GaGeI5 (space group P-1) by r2SCAN+D4 => volume of the conventional unit cell (Z = 2) 580.7 Å³, volume per atom 41.48 Å³
Nb3C3Sb (space group Pmmm) by r2SCAN meta-GGA => unit cell volume 109.8 Å³, number of formula units Z 1
Ba3InBi3 (space group Pnma) by r2SCAN+rVV10 => conventional cell volume 1140 Å³, number of atoms in the cell 28
NiCoB2 (space group P21/m) by MACE-MPA-0 (machine-learned potential) => cell volume 63.21 Å³, number of formula units Z 2
Sc2SnN (space group P63/mmc) by GGA-PBEsol => unit cell volume 132.2 Å³, number of atoms in the cell 8
AgAl (space group I41/amd) by GGA-PBEsol => unit cell volume 130.0 Å³, number of formula units Z 4
SrMg (space group Pm-3m) by GGA-PBEsol => conventional cell volume 70.59 Å³, number of formula units Z 1
RuBi6O12 (space group R-3) by r2SCAN meta-GGA => unit cell volume (hexagonal axes) 852.6 Å³, number of atoms in the cell 57, volume per atom 14.96 Å³